Simulation summary

## ErI2Br [C2/m]
HSE06 results
remark: 4f levels left out
theoretical band-gap energy: 3.74 eV

## CaMnRuAs2 [I-4m2]
r2SCAN + SOC results
orbital magnetic moment of ruthenium with spins along the b axis: 0.001 μB

## BaMgZn2Al2 [P-3m1]
r2SCAN results
D(E_F): 0.44 per eV per atom

## AlB2 [P6/mmm], As substituting for Al, 1 in 18
PBEsol results
N(E) within ~0.4 eV of E_F: 0.116 states/eV per atom

## C8H18Cl2N2O2Zn [P-1]
r2SCAN+rVV10 results
ΔE_hull: 162 meV per atom
atomization energy per atom: 4.11 eV per atom
ρ: 1.72 g/cc

## KNa2IrBr6 [R3]
r2SCAN+rVV10 shifted to the HSE06 gap results
ordinary refractive index at 589 nm: 1.92
c-axis refractive index at 589 nm: 1.94

## I41/amd CaCrO4(110) on I41/amd GdVO4(110), fit 2
r2SCAN+rVV10 with HSE06 band edges results
remark: 4f levels left out
band offset VBM(CaCrO4) − VBM(GdVO4): -0.300 eV
band offset CBM(CaCrO4) − CBM(GdVO4): -1.20 eV

## cubic GaP(110)/rhombohedral AlF3(10-14) junction
r2SCAN+rVV10 with HSE06 band edges results
band offset VBM(GaP) − VBM(AlF3): 6.74 eV
band offset CBM(GaP) − CBM(AlF3): -1.79 eV

## La4CO3 [Cmmm]
r2SCAN results
N_5d(E_F) of La in states/(eV·La atom): 0.49
N_4f(E_F) of La in states/(eV·La atom): 0.092
N_2p(E_F) of C in states/(eV·C atom): 0.10
N_2p(E_F) of O in states/(eV·O atom): 0.039

## Eu3S4 [I-43d], structure from r2SCAN relaxation
LAK results
theoretical band-gap energy: 0.00 eV
experiment: optical gap 1.7 eV (Th3P4 type, optical absorption edge)

## ThMgGe2 [I4/mmm]
r2SCAN results
reflectivity (450 nm): 57 %
reflectivity (550 nm): 50 %
reflectivity (633 nm): 50 %
reflectivity (650 nm): 51 %

## SrBiFeNbO6 [R3], ε_biax = -0.75% in the (0001) plane
PBE0-1/3 results
magnetization M: 0.40 μB per atom

## CsSrRhF6 [Imma]
r2SCAN results
formation energy: -2.92 eV per atom

## LiMgAuSn [F-43m], holes
HSE06 + SOC results
thermoelectric power at 900 K and a carrier density of 1e+18 cm⁻³: -1 μV K⁻¹
thermoelectric power at 900 K and a carrier density of 1e+19 cm⁻³: -1 μV K⁻¹
thermoelectric power at 900 K and a carrier density of 1e+20 cm⁻³: -1 μV K⁻¹
thermoelectric power at 900 K and a carrier density of 1e+21 cm⁻³: 4 μV K⁻¹